Compound  Symmetry  Method  Result
TiIBr2  Cmcm  r2SCAN+U+rVV10  conventional cell volume 494.9 Å³; number of atoms in the cell 16; volume per atom 30.93 Å³
Pd7Cu2Zn2  C2/m  r²SCAN  volume of the unit cell 312.2 Å³; number of atoms in the cell 22; volume per atom 14.19 Å³
Ga5InSb4As2  P1  r²SCAN  conventional cell volume 332.3 Å³; number of formula units Z 1; volume per atom 27.69 Å³
ZnInGa6  P4/mmm  r²SCAN  volume of the conventional unit cell (Z = 1) 148.2 Å³
Ca2Cu2AsSb  P-6m2  r²SCAN  volume of the conventional unit cell 129.9 Å³; number of atoms in the cell 6; volume per atom 21.65 Å³
Ni2CrO2(BO3)  Pbam  r2SCAN+U  volume of the conventional unit cell 334.1 Å³; number of formula units Z 4
Mo4S3Te5  Pm  LDA  volume of the conventional unit cell 264.3 Å³; number of formula units Z 1
TaCo  Immm  PET-OMat-S (machine-learned potential)  volume of the unit cell (Z = 6) 173.8 Å³
AgGeSiP3  Cm  r2SCAN+rVV10  unit cell volume (Z = 2) 239.0 Å³
LaCu2Si2  I4/mmm  PBE  unit-cell volume 172.3 Å³; number of atoms in the cell 10
Ca2Pd6Sb  C2/m  PET-MAD-S 1.6 (machine-learned potential)  unit cell volume (18 atoms) 344.4 Å³
SrPbZrTiO6  Pmm2  MACE-MPA-0 (machine-learned potential)  unit cell volume 140.4 Å³; number of formula units Z 1